{"formula": "CsCuS", "sg": "Cmcm", "xc": "r²SCAN+rVV10", "S_vib at 50 K [J/(mol K)]": 29.4, "S_vib at 100 K [J/(mol K)]": 61.8, "S_vib at 200 K [J/(mol K)]": 103.8, "S_vib at 298 K [J/(mol K)]": 131.4, "S_vib at 600 K [J/(mol K)]": 181.8, "S_vib at 1000 K [J/(mol K)]": 219.9}
{"formula": "olivine-type lithium tetraiodozincate (Li2ZnI4)", "xc": "r²SCAN+rVV10", "S_vib at 50 K [J/(mol K)]": 65.1, "S_vib at 100 K [J/(mol K)]": 142.1, "S_vib at 200 K [J/(mol K)]": 246.4, "S_vib at 298 K [J/(mol K)]": 312.9, "S_vib at 600 K [J/(mol K)]": 432.6, "S_vib at 1000 K [J/(mol K)]": 521.5}
{"formula": "ZnS (zinc monosulfide)", "sg": "P6_3mc", "measured": "ZnS (F-43m): standard entropy = 57.7 J/(mol K) (298 K, more stable of two crystalline forms)", "xc": "r2SCAN", "S_vib at 50 K [J/(mol K)]": 6.0, "S_vib at 100 K [J/(mol K)]": 18.6, "S_vib at 200 K [J/(mol K)]": 41.6, "S_vib at 298 K [J/(mol K)]": 58.8, "S_vib at 600 K [J/(mol K)]": 91.8, "S_vib at 1000 K [J/(mol K)]": 116.8}
{"formula": "MgIn2S4", "sg": "I-42m", "xc": "r²SCAN+rVV10", "S_vib at 50 K [J/(mol K)]": 28.7, "S_vib at 100 K [J/(mol K)]": 74.9, "S_vib at 200 K [J/(mol K)]": 155.4, "S_vib at 298 K [J/(mol K)]": 214.9, "S_vib at 600 K [J/(mol K)]": 329.7, "S_vib at 1000 K [J/(mol K)]": 417.2}
{"formula": "RbAuS", "sg": "Cmcm", "xc": "r²SCAN+rVV10", "S_vib at 50 K [J/(mol K)]": 32.4, "S_vib at 100 K [J/(mol K)]": 65.7, "S_vib at 200 K [J/(mol K)]": 108.3, "S_vib at 298 K [J/(mol K)]": 135.9, "S_vib at 600 K [J/(mol K)]": 186.9, "S_vib at 1000 K [J/(mol K)]": 224.7}
{"formula": "FeUO4", "sg": "Pca21", "xc": "r²SCAN+U", "S_vib at 50 K [J/(mol K)]": 9.0, "S_vib at 100 K [J/(mol K)]": 33.6, "S_vib at 200 K [J/(mol K)]": 87.6, "S_vib at 298 K [J/(mol K)]": 132.6, "S_vib at 600 K [J/(mol K)]": 225.6, "S_vib at 1000 K [J/(mol K)]": 299.4}
{"formula": "Bi4Ru2O11", "sg": "P-1", "xc": "r2SCAN", "S_vib at 50 K [J/(mol K)]": 46, "S_vib at 100 K [J/(mol K)]": 128, "S_vib at 200 K [J/(mol K)]": 286, "S_vib at 298 K [J/(mol K)]": 413, "S_vib at 600 K [J/(mol K)]": 677, "S_vib at 1000 K [J/(mol K)]": 886}
{"formula": "BaYCuCoO5", "sg": "P4mm", "xc": "r²SCAN+U", "S_vib at 50 K [J/(mol K)]": 13.5, "S_vib at 100 K [J/(mol K)]": 52.2, "S_vib at 200 K [J/(mol K)]": 135.9, "S_vib at 298 K [J/(mol K)]": 204.3, "S_vib at 600 K [J/(mol K)]": 345.6, "S_vib at 1000 K [J/(mol K)]": 456.3}
{"formula": "Ta4Ni2N", "sg": "Fd-3m", "xc": "r2SCAN", "S_vib at 50 K [J/(mol K)]": 16.1, "S_vib at 100 K [J/(mol K)]": 64.4, "S_vib at 200 K [J/(mol K)]": 147.7, "S_vib at 298 K [J/(mol K)]": 206.5, "S_vib at 600 K [J/(mol K)]": 320.6, "S_vib at 1000 K [J/(mol K)]": 408.1}
{"formula": "Ba3Ta2MoO9", "sg": "P-3m1", "xc": "r²SCAN+U", "S_vib at 50 K [J/(mol K)]": 27, "S_vib at 100 K [J/(mol K)]": 98, "S_vib at 200 K [J/(mol K)]": 237, "S_vib at 298 K [J/(mol K)]": 350, "S_vib at 600 K [J/(mol K)]": 584, "S_vib at 1000 K [J/(mol K)]": 766}
{"formula": "RhSbTe", "sg": "P2_13", "xc": "r2SCAN", "S_vib at 50 K [J/(mol K)]": 8.7, "S_vib at 100 K [J/(mol K)]": 33.3, "S_vib at 200 K [J/(mol K)]": 74.7, "S_vib at 298 K [J/(mol K)]": 102.3, "S_vib at 600 K [J/(mol K)]": 153.3, "S_vib at 1000 K [J/(mol K)]": 191.1}
{"formula": "Cs2Ba3Cu2Sb2S10", "sg": "C2/m", "xc": "r²SCAN+rVV10", "S_vib at 50 K [J/(mol K)]": 124, "S_vib at 100 K [J/(mol K)]": 302, "S_vib at 200 K [J/(mol K)]": 560, "S_vib at 298 K [J/(mol K)]": 732, "S_vib at 600 K [J/(mol K)]": 1053, "S_vib at 1000 K [J/(mol K)]": 1292}
{"formula": "EuCoOS", "sg": "P6_3mc", "xc": "r2SCAN", "S_vib at 50 K [J/(mol K)]": 12.0, "S_vib at 100 K [J/(mol K)]": 36.8, "S_vib at 200 K [J/(mol K)]": 81.6, "S_vib at 298 K [J/(mol K)]": 115.2, "S_vib at 600 K [J/(mol K)]": 180.0, "S_vib at 1000 K [J/(mol K)]": 230.0}
{"formula": "leonardsenite (MgAlF5·2H2O)", "xc": "r2SCAN", "S_vib at 50 K [J/(mol K)]": 9, "S_vib at 100 K [J/(mol K)]": 43, "S_vib at 200 K [J/(mol K)]": 125, "S_vib at 298 K [J/(mol K)]": 200, "S_vib at 600 K [J/(mol K)]": 367, "S_vib at 1000 K [J/(mol K)]": 506}
{"formula": "BaAu2F8", "sg": "I422", "xc": "r2SCAN", "S_vib at 50 K [J/(mol K)]": 63, "S_vib at 100 K [J/(mol K)]": 140, "S_vib at 200 K [J/(mol K)]": 260, "S_vib at 298 K [J/(mol K)]": 348, "S_vib at 600 K [J/(mol K)]": 522, "S_vib at 1000 K [J/(mol K)]": 659}
{"formula": "SrLaON", "sg": "Pmma", "xc": "r2SCAN", "S_vib at 50 K [J/(mol K)]": 10.4, "S_vib at 100 K [J/(mol K)]": 34.0, "S_vib at 200 K [J/(mol K)]": 78.8, "S_vib at 298 K [J/(mol K)]": 112.0, "S_vib at 600 K [J/(mol K)]": 177.6, "S_vib at 1000 K [J/(mol K)]": 227.2}
{"formula": "β-V2O5", "sg": "P21/m", "measured": "V2O5 (orthorhombic, Pmmn): standard entropy = 131 J/(mol K) (298 K)", "xc": "r²SCAN+rVV10", "S_vib at 50 K [J/(mol K)]": 4.9, "S_vib at 100 K [J/(mol K)]": 23.8, "S_vib at 200 K [J/(mol K)]": 72.8, "S_vib at 298 K [J/(mol K)]": 116.9, "S_vib at 600 K [J/(mol K)]": 216.3, "S_vib at 1000 K [J/(mol K)]": 299.6}
{"formula": "HgCd3S4", "sg": "P-43m", "xc": "r²SCAN+rVV10", "S_vib at 50 K [J/(mol K)]": 65.6, "S_vib at 100 K [J/(mol K)]": 132.8, "S_vib at 200 K [J/(mol K)]": 236.0, "S_vib at 298 K [J/(mol K)]": 308.0, "S_vib at 600 K [J/(mol K)]": 441.6, "S_vib at 1000 K [J/(mol K)]": 542.4}
{"formula": "Ba2HfS4", "sg": "I4/mmm", "xc": "r²SCAN+rVV10", "S_vib at 50 K [J/(mol K)]": 42.0, "S_vib at 100 K [J/(mol K)]": 107.1, "S_vib at 200 K [J/(mol K)]": 203.0, "S_vib at 298 K [J/(mol K)]": 266.0, "S_vib at 600 K [J/(mol K)]": 383.6, "S_vib at 1000 K [J/(mol K)]": 471.8}
{"formula": "PtF4 (platinum(IV) fluoride)", "sg": "Fdd2", "xc": "r2SCAN", "S_vib at 50 K [J/(mol K)]": 12.5, "S_vib at 100 K [J/(mol K)]": 36.5, "S_vib at 200 K [J/(mol K)]": 82.0, "S_vib at 298 K [J/(mol K)]": 118.0, "S_vib at 600 K [J/(mol K)]": 194.5, "S_vib at 1000 K [J/(mol K)]": 256.0}
{"formula": "chalcopyrite-type zinc silicon diphosphide (ZnSiP2)", "measured": "standard entropy = 83.6 J/(mol K) (298 K, integrated from measured Cp, low-temperature calorimetry)", "xc": "r2SCAN", "S_vib at 50 K [J/(mol K)]": 6.0, "S_vib at 100 K [J/(mol K)]": 23.6, "S_vib at 200 K [J/(mol K)]": 60.4, "S_vib at 298 K [J/(mol K)]": 91.2, "S_vib at 600 K [J/(mol K)]": 154.4, "S_vib at 1000 K [J/(mol K)]": 203.6}
{"formula": "Ho(CH3ON)2(HCO2)3", "sg": "C2", "xc": "r2SCAN", "S_vib at 50 K [J/(mol K)]": 35, "S_vib at 100 K [J/(mol K)]": 120, "S_vib at 200 K [J/(mol K)]": 265, "S_vib at 298 K [J/(mol K)]": 375, "S_vib at 600 K [J/(mol K)]": 625, "S_vib at 1000 K [J/(mol K)]": 860}
{"formula": "Ba2LaMnSe5", "sg": "Cmc2_1", "xc": "r²SCAN+rVV10", "S_vib at 50 K [J/(mol K)]": 66.6, "S_vib at 100 K [J/(mol K)]": 167.4, "S_vib at 200 K [J/(mol K)]": 304.2, "S_vib at 298 K [J/(mol K)]": 389.7, "S_vib at 600 K [J/(mol K)]": 543.6, "S_vib at 1000 K [J/(mol K)]": 657.9}
{"formula": "Al5P3S3", "sg": "Pmm2", "xc": "r2SCAN", "S_vib at 50 K [J/(mol K)]": 14, "S_vib at 100 K [J/(mol K)]": 58, "S_vib at 200 K [J/(mol K)]": 156, "S_vib at 298 K [J/(mol K)]": 240, "S_vib at 600 K [J/(mol K)]": 412, "S_vib at 1000 K [J/(mol K)]": 548}
{"formula": "Nd2MgSnO6", "sg": "P21/c", "xc": "r2SCAN", "S_vib at 50 K [J/(mol K)]": 13, "S_vib at 100 K [J/(mol K)]": 50, "S_vib at 200 K [J/(mol K)]": 132, "S_vib at 298 K [J/(mol K)]": 204, "S_vib at 600 K [J/(mol K)]": 357, "S_vib at 1000 K [J/(mol K)]": 479}
{"formula": "AgZn2GaS4", "sg": "I-42m", "xc": "r2SCAN", "S_vib at 50 K [J/(mol K)]": 33.6, "S_vib at 100 K [J/(mol K)]": 88.8, "S_vib at 200 K [J/(mol K)]": 183.2, "S_vib at 298 K [J/(mol K)]": 252.0, "S_vib at 600 K [J/(mol K)]": 384.0, "S_vib at 1000 K [J/(mol K)]": 484.8}
{"formula": "SrBr2·H2O", "sg": "Pnma", "measured": "standard entropy = 180 J/(mol K) for SrBr2(H2O)1 (298 K)", "xc": "r2SCAN", "S_vib at 50 K [J/(mol K)]": 30.0, "S_vib at 100 K [J/(mol K)]": 74.4, "S_vib at 200 K [J/(mol K)]": 138.6, "S_vib at 298 K [J/(mol K)]": 181.8, "S_vib at 600 K [J/(mol K)]": 264.6, "S_vib at 1000 K [J/(mol K)]": 330.0}
{"formula": "zinc-blende ZnSe", "sg": "F-43m", "measured": "standard entropy = 16.8 cal/(mol K) (298 K)", "xc": "r2SCAN", "S_vib at 50 K [J/(mol K)]": 9.2, "S_vib at 100 K [J/(mol K)]": 26.2, "S_vib at 200 K [J/(mol K)]": 53.6, "S_vib at 298 K [J/(mol K)]": 72.0, "S_vib at 600 K [J/(mol K)]": 105.8, "S_vib at 1000 K [J/(mol K)]": 131.2}
{"formula": "Ca3Pd", "sg": "Pnma", "xc": "r2SCAN", "S_vib at 50 K [J/(mol K)]": 26.0, "S_vib at 100 K [J/(mol K)]": 68.4, "S_vib at 200 K [J/(mol K)]": 128.4, "S_vib at 298 K [J/(mol K)]": 166.4, "S_vib at 600 K [J/(mol K)]": 234.8, "S_vib at 1000 K [J/(mol K)]": 285.6}
{"formula": "BaAuGa", "sg": "P2_13", "xc": "r2SCAN", "S_vib at 50 K [J/(mol K)]": 29.7, "S_vib at 100 K [J/(mol K)]": 66.6, "S_vib at 200 K [J/(mol K)]": 113.1, "S_vib at 298 K [J/(mol K)]": 141.9, "S_vib at 600 K [J/(mol K)]": 193.5, "S_vib at 1000 K [J/(mol K)]": 231.6}
{"formula": "BiNi2InO6", "sg": "R3", "xc": "r²SCAN+U", "S_vib at 50 K [J/(mol K)]": 11, "S_vib at 100 K [J/(mol K)]": 44, "S_vib at 200 K [J/(mol K)]": 125, "S_vib at 298 K [J/(mol K)]": 196, "S_vib at 600 K [J/(mol K)]": 349, "S_vib at 1000 K [J/(mol K)]": 471}
{"formula": "LiSi2B", "sg": "P42/nmc", "xc": "r2SCAN", "S_vib at 50 K [J/(mol K)]": 0.8, "S_vib at 100 K [J/(mol K)]": 8.4, "S_vib at 200 K [J/(mol K)]": 34.4, "S_vib at 298 K [J/(mol K)]": 60.4, "S_vib at 600 K [J/(mol K)]": 119.2, "S_vib at 1000 K [J/(mol K)]": 167.2}